At the r²SCAN level, MnAl2Se3S in P1 shows an avg. on-site spring constant k of Mn of 101 N/m, an avg. on-site spring constant k of Al of 179 N/m, an avg. on-site spring constant k of Se of 134 N/m and an avg. on-site spring constant k of S of 144 N/m.
At the r2SCAN+rVV10 level, LiTlHPO3 in C2 shows an avg. on-site spring constant k of Li of 86 N/m, an avg. on-site spring constant k of Tl of 41 N/m, an avg. on-site spring constant k of H of 144 N/m, an avg. on-site spring constant k of P of 955 N/m and an avg. on-site spring constant k of O of 319 N/m.
According to r2SCAN+rVV10, methyl cyanide (C2H3N) in #36 has an avg. on-site spring constant k of C of 863 N/m, an avg. on-site spring constant k of H of 223 N/m and an avg. on-site spring constant k of N of 648 N/m.
At the r2SCAN+rVV10 level, MgZnTe2 in #31 shows an avg. on-site spring constant k of Mg of 86 N/m, an avg. on-site spring constant k of Zn of 80 N/m and an avg. on-site spring constant k of Te of 107 N/m.
At the r²SCAN level, chalcopyrite CuBS2 shows an avg. on-site spring constant k of Cu of 88 N/m, an avg. on-site spring constant k of B of 214 N/m and an avg. on-site spring constant k of S of 234 N/m.
According to r²SCAN, NiPdGe in P4/nmm has an avg. on-site spring constant k of Ni of 166 N/m, an avg. on-site spring constant k of Pd of 95 N/m and an avg. on-site spring constant k of Ge of 179 N/m.
At the r²SCAN level, ν-dysprosium orthoborate shows an avg. on-site spring constant k of Dy of 240 N/m, an avg. on-site spring constant k of B of 629 N/m and an avg. on-site spring constant k of O of 326 N/m.
According to r²SCAN, ZnIr2Se4 in Fd-3m has an avg. on-site spring constant k of Zn of 76 N/m, an avg. on-site spring constant k of Ir of 306 N/m and an avg. on-site spring constant k of Se of 191 N/m.
According to r²SCAN, scheelite-type hafnium(IV) silicate in #88 has an avg. on-site spring constant k of Hf of 370 N/m, an avg. on-site spring constant k of Si of 634 N/m and an avg. on-site spring constant k of O of 316 N/m.
According to r2SCAN+U, perovskite Mn2CrSbO6 has an avg. on-site spring constant k of Mn of 134 N/m, an avg. on-site spring constant k of Cr of 327 N/m, an avg. on-site spring constant k of Sb of 577 N/m and an avg. on-site spring constant k of O of 212 N/m.
At the r²SCAN level, lead zirconate titanate 50/50 (Pb2ZrTiO6) in #99 shows an avg. on-site spring constant k of Pb of 90 N/m, an avg. on-site spring constant k of Zr of 344 N/m, an avg. on-site spring constant k of Ti of 392 N/m and an avg. on-site spring constant k of O of 167 N/m.
At the r²SCAN level, Na2ThF6 in P321 shows an avg. on-site spring constant k of Na of 49 N/m, an avg. on-site spring constant k of Th of 378 N/m and an avg. on-site spring constant k of F of 93 N/m.
At the r²SCAN level, barium tantalum gallium silicate (Ba3Ga3TaSi2O14) in #150 shows an avg. on-site spring constant k of Ba of 108 N/m, an avg. on-site spring constant k of Ga of 359 N/m, an avg. on-site spring constant k of Ta of 485 N/m, an avg. on-site spring constant k of Si of 732 N/m and an avg. on-site spring constant k of O of 263 N/m.
According to r2SCAN+rVV10, K5CuSb2 in #166 has an avg. on-site spring constant k of K of 24 N/m, an avg. on-site spring constant k of Cu of 77 N/m and an avg. on-site spring constant k of Sb of 69 N/m.
According to r²SCAN, Sr2NbN3 in #15 has an avg. on-site spring constant k of Sr of 100 N/m, an avg. on-site spring constant k of Nb of 597 N/m and an avg. on-site spring constant k of N of 201 N/m.
At the r2SCAN+U+rVV10 level, cobalt(IV) oxide (CoO2) in #12 shows an avg. on-site spring constant k of Co of 532 N/m and an avg. on-site spring constant k of O of 262 N/m.